- C3Nb2Ta2Ti2 in C2/m: r2SCAN DOS near EF (about ±0.2 eV) 0.486 states/eV per atom
- CrB-type ScSi in Cmcm, at 7.5 GPa: r²SCAN-L DOS near EF (about ±0.2 eV) 0.490 states/eV per atom, average Fermi velocity 4.449 10⁵ m/s
- Mo5Ni2 in C2/m, at 9 GPa: vdW-DF-cx DOS near EF (about ±0.2 eV) 0.804 states/eV per atom
- Pt2Si2Zr in P4/nmm: HSE06 DOS near EF (about ±0.2 eV) 0.298 states/eV per atom
- V4C3 in R-3m: PBEsol DOS near EF (about ±0.2 eV) 0.460 states/eV per atom, G_Hill 163.3 GPa, Young's modulus (Voigt–Reuss–Hill average) 409.2 GPa, elastic modulus C11 556.3 GPa, elastic modulus C12 139.4 GPa, elastic modulus C13 145.6 GPa
- InPtSi in F-43m: SG4 DOS near EF (about ±0.2 eV) 0.343 states/eV per atom, average Fermi velocity 9.270 10⁵ m/s, G_Hill 17.73 GPa, Young's modulus (Voigt–Reuss–Hill average) 50.91 GPa, elastic modulus C11 164.6 GPa, elastic modulus C12 116.1 GPa
- Sr2CaMg3, (110) film, about 9 Å thick (on the ordered crystal's own axes): r2SCAN DOS near EF (about ±0.2 eV) 0.943 states/eV per atom
- S2V3 in I4/mmm: r²SCAN+D3(BJ)-ATM DOS near EF (about ±0.2 eV) 0.665 states/eV per atom
- AgHf2LiPd2 in Amm2: WC DOS near EF (about ±0.2 eV) 0.390 states/eV per atom
- GaPt2Ti in P6_3/mmc, (10-10)-oriented surface, 7.3 Å film: PBEsol DOS near EF (about ±0.2 eV) 0.621 states/eV per atom
- Co2PdSi2 in P4/mbm, +2.4% biaxial strain in the (100) plane: r2SCAN DOS near EF (about ±0.2 eV) 0.541 states/eV per atom, mean in-plane normal stress in the tension-positive convention 8.445 GPa
- 1T-NbSe2 in P-3m1: GFN1-xTB (tight binding) DOS near EF (about ±0.2 eV) 1.211 states/eV per atom, average Fermi velocity 2.050 10⁵ m/s
- rambergite (MnS), at 6 GPa: r2SCAN (remark: not the ground state) DOS near EF (about ±0.2 eV) 0.801 states/eV per atom, average Fermi velocity 2.880 10⁵ m/s, spin polarization near the Fermi level -36.67 %, largest single-site spin moment (m_max) 2.226 Bohr magnetons [expt.: MnS (wurtzite, P63mc) at ambient pressure: ordered moment = 5 μB (for Mn)]
- Pt4SnZr in F-43m: BEEF-vdW DOS near EF (about ±0.2 eV) 0.576 states/eV per atom, G_Hill 52.49 GPa, Young's modulus (Voigt–Reuss–Hill average) 142.8 GPa, elastic modulus C11 220.5 GPa, elastic modulus C12 144.4 GPa, elastic modulus C44 65.11 GPa
- MgYCu2 in P63/mmc: MS-B86bl DOS near EF (about ±0.2 eV) 0.731 states/eV per atom
- Al2Ge2Y in P-3m1: r2SCAN DOS near EF (about ±0.2 eV) 0.301 states/eV per atom, direction-averaged ωp 4.803 eV, basal-plane Drude plasma energy ħω_p 5.741 eV, direction-averaged ρλ 18.03 10⁻¹⁶ Ω m², (ρλ)_ab 12.86 10⁻¹⁶ Ω m²
- Al5CoIr4 in P4/mmm, (110)-oriented surface, 6.3 Å film: PBEsol DOS near EF (about ±0.2 eV) 0.582 states/eV per atom
- Sc2FeIn in P4/mmm, (110) surface, 4.5 Å film: PBEsol DOS near EF (about ±0.2 eV) 0.934 states/eV per atom
- Pt6YZr in P4/mmm: PBEsol DOS near EF (about ±0.2 eV) 0.459 states/eV per atom, G_Hill 99.38 GPa, Young's modulus (Voigt–Reuss–Hill average) 259.2 GPa, elastic modulus C11 320.1 GPa, elastic modulus C12 168.7 GPa, elastic modulus C13 172.5 GPa
- Ba3Sn4Zn2 in C2/m: optB88-vdW DOS near EF (about ±0.2 eV) 0.256 states/eV per atom
- AlNi4Si3Y2 in P-4m2, +1.6% biaxial strain in the (001) plane: PBEsol (remark: doubtful) DOS near EF (about ±0.2 eV) 0.527 states/eV per atom
- AlAu4GaLa2Zn2 in C222: optB88-vdW (remark: doubtful: the k-mesh, or the interpolation on it, may be too coarse) DOS near EF (about ±0.2 eV) 0.662 states/eV per atom
- SiGe4C in P3m1, at 1.5 GPa: vdW-DF3-opt2 DOS near EF (about ±0.2 eV) 0.089 states/eV per atom
- AuTa4 in Fmmm: TM DOS near EF (about ±0.2 eV) 0.949 states/eV per atom
- LaSnZr2 in Cmcm: HSE06 DOS near EF (about ±0.2 eV) 0.685 states/eV per atom
- Pd4Rh in R-3m: HSE06 DOS near EF (about ±0.2 eV) 1.118 states/eV per atom
- AlGe3Ni4 in Im-3m: PBEsol DOS near EF (about ±0.2 eV) 0.420 states/eV per atom
- AlBiIn4P4 in Imm2: PBEsol DOS near EF (about ±0.2 eV) 0.066 states/eV per atom, G_Hill 23.13 GPa, Young's modulus (Voigt–Reuss–Hill average) 61.65 GPa, Voigt-Reuss-Hill Poisson ratio ν_VRH 0.333, aggregate compressional wave velocity VP 4.230 km s⁻¹, transverse elastic wave velocity in the polycrystal 2.118 km s⁻¹
- Nb4Ni in C2/m, on the lattice of Nb4Pd: HSE06 DOS near EF (about ±0.2 eV) 0.733 states/eV per atom
- BNi2 in P6_3/mmc: rMS-RPBEl DOS near EF (about ±0.2 eV) 0.613 states/eV per atom
- GaNiRuZr in F-43m: WC DOS near EF (about ±0.2 eV) 0.718 states/eV per atom, average Fermi velocity 3.510 10⁵ m/s
- InV2Zn5 in C222: PBEsol DOS near EF (about ±0.2 eV) 0.602 states/eV per atom, spin polarization near the Fermi level -36.81 %, largest single-site spin moment (m_max) 1.976 Bohr magnetons